1. sphalerite-type CdSe: PBEsol, with HSE06's band energies acoustic phonons' share of the holes' resistance, to the nearest 5% 10 %, momentum relaxation time of holes 26 fs, hole mobility from full matrix elements, along the best axis 64 cm²/(V s), size of the Seebeck coefficient with 10¹⁸ holes per cm³, by that model 480 μV/K, holes' density-of-states mass on HSE06's bands 1.05 mₑ, weighted hole mobility, the mobility times the density-of-states mass to the power 3/2 69 cm²/(V s)